* BaAg2Bi2O6 [C2/m]: r2SCAN solar absorptivity of the opaque material 80 %, light transmittance τ<sub>v</sub> of a 10 nm layer 82 %, hyperbolic bandwidth 0.50 eV, ⟨ε<sub>2</sub>^inter⟩ (800–2500 nm) 5.1
* SbS [P-3m1]: r2SCAN+rVV10 solar absorptivity of the opaque material 53 %, light transmittance τ<sub>v</sub> of a 10 nm layer 18 %, hyperbolic bandwidth 0.00 eV, ⟨ε<sub>2</sub>^inter⟩ (800–2500 nm) 7.8